DFT results

At the r2SCAN+rVV10 level, monoclinic thallium zinc gallium chloride (TlZnGaCl4) (P21/m) shows an EFG Vzz (Ga) of -2.83 ×10²¹ V/m², an EFG asymmetry parameter η at the Ga site of 0.40, a size of the Ga NMR quadrupolar coupling CQ of 11.7 MHz and a max. NQR freq. (Ga) of 6.00 MHz.

At the DFT (r2SCAN) level, hexagonal intermetallic Nb2FeAl3 (P63/mmc) shows a lightness in the CIE L*a*b* color space of 78, a CIELAB a* (+ red, − green) of 0.00, a yellowness (b*) of 0.00 and a CIELAB chroma of 1.